DFT results

Calculations on CaTiF6 (space group R-3) with hybrid DFT (HSE06) yield a calculated lowest direct bandgap of 7.20 eV and a calculated band gap with SOC of 7.18 eV.
Calculations on Mg$_{10}$Si$_{3}$O$_{14}$(OH)$_{4}$ (space group Pnn2) with vdW-DF2 yield a calculated lowest direct bandgap of 4.93 eV.
Calculations on Y$_{2}$SeF$_{4}$ (space group R$\bar{3}$m) with r2SCAN+rVV10 yield a calculated lowest direct bandgap of 3.77 eV.
Calculations on strontium terbium oxide (SrTb$_{2}$O$_{4}$) (space group Pnma) with hybrid DFT (HSE06) (remark: 4f levels left out) yield a calculated lowest direct bandgap of 5.16 eV.